First-principles data

ZrO2 (P42/nmc)
functional: PET-OMAD-S (machine-learned potential)
G$_{VRH}$: 80.51 GPa
Young's modulus (Voigt–Reuss–Hill average): 210.6 GPa
elastic stiffness constant C$_{11}$: 362.0 GPa
elastic stiffness constant C$_{12}$: 206.9 GPa
elastic stiffness constant C$_{13}$: 64.30 GPa
elastic stiffness constant C$_{33}$: 296.5 GPa
measured: Young's modulus 200 GPa (TZP ceramic); ZrO2 (monoclinic, P21/c): shear modulus 97 GPa (polycrystal, extrapolated to zero porosity)